Calculated properties

At the DFT-r2SCAN level, orthorhombic Be4H7Br (space group Pmn21, #31) shows a distance to the next valence band of 0.00 eV.
At the DFT-r2SCAN level, Ba2NbSbO6 (space group Pmmn) shows a distance to the next valence band of 0.31 eV.
According to DFT-r2SCAN, triclinic Tl3B3Se10 (space group P-1, #2) has a distance to the next valence band of 0.09 eV.
According to DFT-r2SCAN, ZnHfN2 (space group I-42d) has a distance to the next valence band of 0.16 eV.
At the r2SCAN+rVV10 level, monoclinic KYMgS3 (space group P21/m, #11) shows a distance to the next valence band of 0.04 eV.
According to DFT-r2SCAN, monoclinic Ca4Al2Si2O11 (space group C2, #5) has a distance to the next valence band of 0.01 eV.
According to DFT-r2SCAN, La2BiO5 (space group C2) has a distance to the next valence band of 0.13 eV.
At the DFT-r2SCAN level, monoclinic barium dichromate (space group C2/c, #15) shows a distance to the next valence band of 0.00 eV.
At the r2SCAN+rVV10 level, hexagonal NaBaP (space group P-62m, #189) shows a distance to the next valence band of 0.28 eV.
According to r2SCAN+rVV10, rhombohedral Na3Y3HfSe8 (space group R-3m, #166) has a distance to the next valence band of 0.00 eV.
According to r2SCAN+rVV10, KAuThSe3 (space group Cmcm) has a distance to the next valence band of 0.18 eV.
At the r2SCAN+rVV10 level, monoclinic K3Pm2AcSe6 (space group C2/m, #12) shows a distance to the next valence band of 0.00 eV.
At the DFT-r2SCAN level, K3GaO3 (space group C2/m) shows a distance to the next valence band of 0.01 eV.
At the r2SCAN+rVV10 level, rhombohedral La2GeI2 (space group R-3m, #166) shows a distance to the next valence band of 0.00 eV.
At the DFT-r2SCAN level, cubic CsSn (space group P-43n, #218) shows a distance to the next valence band of 0.00 eV.
According to r2SCAN+rVV10, triclinic C16H15BrCl3NO2 (space group P-1, #2) has a distance to the next valence band of 0.04 eV.
At the DFT-r2SCAN level, Fr2LiTlF6 (space group Fm-3m) shows a distance to the next valence band of 0.00 eV.
At the r2SCAN+rVV10 level, rhombohedral Ag2PbSnCl6 (space group R3, #146) shows a distance to the next valence band of 0.00 eV.
According to r2SCAN+rVV10, triclinic C6H8F5NS (space group P-1, #2) has a distance to the next valence band of 0.41 eV.
At the DFT-r2SCAN level, monoclinic Rb3LiCe2O6 (space group C2/m, #12) shows a distance to the next valence band of 0.00 eV.
At the DFT-r2SCAN level, Rb2IF7 (space group C2/c) shows a distance to the next valence band of 0.00 eV.
According to DFT-r2SCAN, rhombohedral sodium yttrium oxide (space group R-3m, #166) has a distance to the next valence band of 0.00 eV.
At the r2SCAN+rVV10 level, monoclinic CsBaNbSe4 (space group P21/m, #11) shows a distance to the next valence band of 0.08 eV.
According to DFT-r2SCAN, monoclinic FrPN2 (space group C2/c, #15) has a distance to the next valence band of 1.24 eV.
At the DFT-r2SCAN level, orthorhombic Y2HfS5 (space group Pnma, #62) shows a distance to the next valence band of 0.11 eV.
At the r2SCAN+rVV10 level, rhombohedral YBiTe3 (space group R3m, #160) shows a distance to the next valence band of 0.20 eV.
According to r2SCAN+rVV10, triclinic K2CuSbCl6 (space group P1, #1) has a distance to the next valence band of 0.11 eV.
At the r2SCAN+rVV10 level, rhombohedral CsKCl2 (space group R-3m, #166) shows a distance to the next valence band of 0.00 eV.
According to r2SCAN+rVV10, KZnGaCl4 (space group P21/m) has a distance to the next valence band of 0.00 eV.
At the DFT-r2SCAN level, rhombohedral KCd2AtO6 (space group R3, #146) shows a distance to the next valence band of 0.00 eV.
According to DFT-r2SCAN, Li2BeSiS4 (space group I-4) has a distance to the next valence band of 0.21 eV.
According to r2SCAN+rVV10, trigonal KCaTbBr6 (space group P-31c, #163) has a distance to the next valence band of 0.00 eV.